Computed values

titanium orthosilicate [F4̄3m, cubic], Si on the Ti site, at the chemical potential limit most favorable to the defect by r²SCAN with HSE06 band edges → defect formation enthalpy with the Fermi energy at midgap -0.01 eV
YSc₃Ga₂ [Pmc2₁, orthorhombic] by r²SCAN → plasma frequency 2.02 eV, √⟨v_F²⟩ 2.45 ×10⁵ m/s, ρλ 31.5 ×10⁻¹⁶ Ω m², ω_p,min 1.56 eV, Drude plasma energy (maximum over directions) 2.68 eV, figure of merit ρλ along the optimal transport axis 18.9 ×10⁻¹⁶ Ω m²
BaZn₃Sb₃ [P6₃/m, hexagonal] by r²SCAN+rVV10 → Zn–Sb nearest-neighbor distance 2.64 Å, Ba–Sb nearest-neighbor distance 3.54 Å
pseudobrookite cobalt dititanate by HSE → calculated band-gap energy 3.18 eV
Ta8Se3S [I4mm] by mBEEF → calculated band-gap energy 0.00 eV
RuCoNiAl₃ [P4mm, tetragonal], biaxial ε_∥ = +1%, (110) plane by HSE → calculated band-gap energy 0.00 eV
ordered Hg₀.₅Cd₀.₅Se₀.₅S₀.₅ [R3m, rhombohedral], S monovacancy, at the chemical potential limit most favorable to the defect by r²SCAN+rVV10 with HSE06 band edges (remark: further charges may be stable) → defect formation enthalpy with the Fermi energy at midgap 1.29 eV
Ca₂MgGa₆ [P3̄m1, trigonal] by r²SCAN → worst-axis ρ_0λ 23.9 ×10⁻¹⁶ Ω m²
CeZnGe [P6₃/mmc, hexagonal] by r²SCAN → max. atomic-sphere spin moment m_s 1.05 Bohr magnetons, average spin splitting in the highest 1 eV of occupied states 0.004 eV, mean spin splitting ⟨ΔE_s⟩ of the empty bands (lowest 1 eV) 0.004 eV, maximal spin polarization P of the charge current 0.0 %, relative energy of the lowest-lying non-altermagnetic spin structure (lowest altermagnet taken as zero) -1.9 meV per magnetic atom
LiLu₂Ir [Fm3̄m, cubic] by r²SCAN → interband contribution to ε_2 at 0.5 eV 28, interband contribution to ε_2 at 0.75 eV 24, interband contribution to ε_2 at 1 eV 22, interband contribution to ε_2 at 1.25 eV 16, interband contribution to ε_2 at 1.5 eV 13, interband contribution to ε_2 at 2 eV 8.6
CaIn₂F₈ [C2/m, monoclinic], Ca on the In site, at the chemical potential limit most favorable to the defect by r²SCAN with HSE06 band edges (remark: further charges may be stable) → energy of formation for net charge 0 with the electron chemical potential at the VBM 2.03 eV, energy of formation for net charge -1 with the electron chemical potential at the VBM 3.98 eV
silica [I4̄2d, tetragonal], Si-site Ga, 1 out of 16 by r²SCAN → lattice parameter a 4.976 Å, lattice parameter c 7.366 Å, average nearest-neighbor distance at the 4-coordinate dopant site 1.813 Å, volume change per atom 1.814 %
SiSe₂F₅ [C2/m, monoclinic], +1.5% [100]/[010] shear strain by HSE06+D3(BJ) (remark: without LO-TO splitting) → highest optical phonon frequency at Γ 836 cm^-1
SnSb2Te4 [Cmcm] by HSE → calculated band-gap energy 0.22 eV
Na₃Cr₃TaSe₈ [R3̄m, rhombohedral] by r²SCAN → transport spin polarization P_t 100 %
ordered PbS₀.₂Se₀.₈ [R3m, rhombohedral] by HSE → calculated band-gap energy 1.39 eV
ordered Mg₀.₂Cd₀.₈Te [I4̄m2, tetragonal], Cd interstitial by HSE (remark: further charges may be stable) → E(2+/1+) - E_VBM 1.55 eV, E_CBM - E(2+/1+) 0.31 eV, E(1+/0) - E_VBM 1.71 eV, E_CBM - E(1+/0) 0.15 eV
TiMo₅HTe₈ [P3₁, trigonal] by r²SCAN → bulk elastic modulus 37 GPa
Ba₂Cu₃O₅ [Cmmm, orthorhombic], temp. 600 K by r²SCAN → third-order force as a percentage of the second-order force for classical thermal displacements 27, percentage share of four-phonon interactions in the scattering of heat-conducting phonons 12, percentage of κ_lat carried by phonon coherences 17
CaLa2FeO6 [C2/m] by r²SCAN+U → max. atomic-sphere spin moment m_s 3.31 Bohr magnetons
Hf3Si [I4/mmm], (100) surface, 8.2 Å film by r²SCAN → E_surf 1.77 J m⁻²
Sr₃BiO₃Cl₃ [Pnma, orthorhombic] by r²SCAN → Bi–O nearest-neighbor distance 2.07 Å, Sr–O nearest-neighbor distance 2.42 Å, Sr–Cl nearest-neighbor distance 2.91 Å
CaMo₂O₄ [Fd3̄m, cubic], neutral O monovacancy by r²SCAN+U → vacancy-induced Δμ_tot 0.00 Bohr magnetons
Na₂ZrSe₃ [C2/m, monoclinic] by r²SCAN + SOC → intrinsic conductivity normalised by the relaxation time τ at 900 K 0.00043 ×10¹⁸ per Ω m s